1. Y₂ScHfN₄ [P2/m, monoclinic]: r2SCAN wavelength of the reflectance dip 630 nm, R at the reflectance dip 1 %
2. Ca₂LaYTe₄ [P2/m, monoclinic]: r²SCAN+rVV10 wavelength of the reflectance dip 670 nm, R at the reflectance dip 11 %
3. La₆Mg₂CoRu [Fm3̄m, cubic]: r2SCAN wavelength of the reflectance dip 460 nm, R at the reflectance dip 42 %
4. Hf4NiSi [I422]: r2SCAN wavelength of the reflectance dip 520 nm, R at the reflectance dip 45 %
5. Rh₆InGa₅ [Cmmm, orthorhombic]: r2SCAN wavelength of the reflectance dip 400 nm, R at the reflectance dip 42 %
6. Mg₂RhIn [P6₃/mmc, hexagonal]: r2SCAN wavelength of the reflectance dip 400 nm, R at the reflectance dip 40 %
7. SrAg₂GaGe [I4mm, tetragonal]: r2SCAN wavelength of the reflectance dip 460 nm, R at the reflectance dip 43 %
8. Fe₇Ir [I4/mmm, tetragonal]: r2SCAN wavelength of the reflectance dip 430 nm, R at the reflectance dip 49 %
9. TaRh₂Cu [Fm3̄m, cubic]: r2SCAN wavelength of the reflectance dip 620 nm, R at the reflectance dip 39 %
10. Y₃Mg₃Rh₂Pt [P6̄2m, hexagonal]: r2SCAN wavelength of the reflectance dip 570 nm, R at the reflectance dip 55 %
11. Mo₅Cr₃ [Cmmm, orthorhombic]: r2SCAN wavelength of the reflectance dip 440 nm, R at the reflectance dip 59 %
12. Ti₂Fe₂Co₂InAl [P4̄m2, tetragonal]: r2SCAN wavelength of the reflectance dip 650 nm, R at the reflectance dip 44 %